Computed values

r2SCAN predicts that the B_Si-O_i complex in β-Si3N4 (remark: B_Si–O_i(+1) can rearrange into a lower defect; B_Si–O_i(0) can rearrange into a lower defect; B_Si–O_i can rearrange into a lower defect) has a transition level above valence band (+1/0) of 0.01 eV. r2SCAN+U predicts that AgCuF4 in C2/c, monoclinic has a field gradient Vzz (Ag) of -23.2 ×10²¹ V/m², a field gradient's asymmetry (Ag) of 0.26, a field gradient Vzz (Cu) of -21.6 ×10²¹ V/m², a field gradient's asymmetry (Cu) of 0.08, a quadrupole coupling size (Cu) of 115 MHz and a highest NQR line (Cu) of 57.4 MHz. r2SCAN gives Sr2Pt3O8 in R-3m, rhombohedral (300 K) a median free path (heat carriers) of 110 nm, a median speed (heat carriers) of 2.6 km/s and a median lifetime (heat carriers) of 37 ps. r2SCAN with HSE06 band edges predicts that O_As in pyrite-type PtAs2 (in the growth regime where the defect forms most readily) (remark: further charges may be stable) has a formation energy with Fermi level in mid gap of 1.32 eV. r2SCAN+SOC predicts that conduction electrons in Ir2Se3 in R-3c, rhombohedral (remark: The undoped crystal's own electrons and holes change the coefficient by 10 μV/K or more up to 10¹⁸ per cm³ at 600 K and up to 10²⁰ at 900 K, and the second set's often at heavier doping and lower temperature too. Those values, of which some even have their sign reversed, hang on the gap, and on giving electrons and holes the same relaxation time. r2SCAN usually makes a gap too narrow. HSE06 gives these bands a gap of 1.07 eV) has a highest power factor over relaxation time (with a coefficient of at least 100 microvolt per K, 300 K) of 16 ×10¹⁰ W/(m K² s). r2SCAN+SOC predicts that N_C (next to 3 Hf and 3 Ta) in V2HfTa2C5 in R3m, rhombohedral (on 1 of 20 sublattice sites) has a density of states within about 0.4 eV of the Fermi level of 0.377 states/eV per atom. r2SCAN+U gives Ba2Co(BO3)2 in C2/m, monoclinic (300 K) a frequency below which heat is carried (50%) of 60 cm-1 and a frequency below which heat is carried (90%) of 221 cm-1. r2SCAN predicts that RbNaV2O6 in C2/c, monoclinic has a mean Bader basin volume (Rb) of 24.4 Å³, a mean Bader basin volume (Na) of 8.6 Å³, a mean Bader basin volume (V) of 7.7 Å³ and a mean Bader basin volume (O) of 17.9 Å³. r2SCAN predicts that Al4SnS7 in Pmn21 (at 600 K) has a cubic forces at classical thermal displacements percent of harmonic of 24, a four phonon percent of heat carrying phonons scattering of 16 and a tunnelling percent of conductivity of 14. HSE06+SOC predicts that conduction electrons in Nb2C in P-3m1, trigonal has a highest power factor over relaxation time (300 K) of 15 ×10¹⁰ W/(m K² s), a highest power factor over relaxation time (600 K) of 47 ×10¹⁰ W/(m K² s) and a highest power factor over relaxation time (900 K) of 84 ×10¹⁰ W/(m K² s). r2SCAN+U predicts that RaSr2Mn2Si4O14 in C2 has a magnetisation of 0.31 T. r2SCAN gives VWRu in P4/nmm, tetragonal an electrons per atom (filled shells, V 3d) of 3.8, a band centre from the Fermi level (filled shells, V 3d) of -2.46 eV, an electrons per atom (filled shells, W 5d) of 5.0, a band centre from the Fermi level (filled shells, W 5d) of -2.85 eV, an electrons per atom (filled shells, Ru 4d) of 7.3 and a band centre from the Fermi level (filled shells, Ru 4d) of -3.00 eV. r2SCAN predicts that a dilute Si solute in Sc4SeS2 in R-3m (remark: it replaces Se) has a heat of solution at saturation of 0.30 eV and a change of volume of 0.3 Å³ per solute atom. r2SCAN predicts that MgTi4InC2 in P-6m2 has a mean Bader basin volume (Mg) of 12.3 Å³, a mean Bader basin volume (Ti) of 13.7 Å³, a mean Bader basin volume (In) of 25.6 Å³ and a mean Bader basin volume (C) of 14.5 Å³. B3LYP gives CrVO4-type InPO4 a formation energy of -2.15 eV/atom. r2SCAN+rVV10 with HSE06 band edges gives interstitial Sn in beta-SnS in Cmcm (remark: further charges may be stable; By its imaginary polar vibration the perfect crystal would distort at 0 K, and these numbers are for the undistorted form) a transition level above valence band (+2/+1) of 0.56 eV, a transition level below conduction band (+2/+1) of 0.00 eV, a transition level above valence band (+1/0) of 0.56 eV and a transition level below conduction band (+1/0) of 0.00 eV. r2SCAN predicts that LaCu2Zn10 in Fmmm, orthorhombic has a width of hyperbolic range of 0.00 eV and a mean interband ε2 from 800 to 2500 nm of 52. r2SCAN predicts that Y2TiPt9 in P4/mmm, tetragonal has an electrons per atom (filled shells, Y 4d) of 2.2, a band centre from the Fermi level (filled shells, Y 4d) of -3.42 eV, an electrons per atom (filled shells, Ti 3d) of 2.7, a band centre from the Fermi level (filled shells, Ti 3d) of -2.98 eV, an electrons per atom (filled shells, Pt 5d) of 9.0 and a band centre from the Fermi level (filled shells, Pt 5d) of -3.29 eV. PBEsol gives Li2Ga2SSe3 in C2, monoclinic a lowest optical phonon at the zone centre (negative if imaginary) of 73.31 cm⁻¹, a mean electronic relative permittivity of 5.779 and a long-wavelength refractive index (mean over directions) of 2.404. HSE06+SOC gives conduction electrons in CdZnTe2 in Cm, monoclinic a Seebeck coefficient at 900 K (doping 1e+18 per cm³) of -366 μV/K, a Seebeck coefficient at 900 K (doping 1e+19 per cm³) of -184 μV/K and a Seebeck coefficient at 900 K (doping 1e+20 per cm³) of -80 μV/K. r2SCAN gives ScWN3 in R3c a density of 7.79 g/cm³, an energy above competing phases of 50 meV/atom and a cohesive energy of 6.37 eV/atom. r2SCAN's bands fitted to HSE06's (with spin-orbit coupling) gives Mg4CdSe5 in P3m1 a band gap of the bands used, in HSE06 with spin-orbit coupling of 2.46 eV. r2SCAN+SOC predicts that Ru2MnSi in P4/mmm has a magnetic anisotropy constant of 0.86 MJ/m³, a magnetic anisotropy energy of 0.27 meV per magnetic atom, a magnetic anisotropy field of 3.1 T, a magnetic hardness parameter of 1.50, a bound on the energy product of 96 kJ/m³ and a spin magnetisation of 0.69 T. r2SCAN gives GdBiCu2O2Se2 in P4mm, tetragonal a formation energy of -1.44 eV/atom.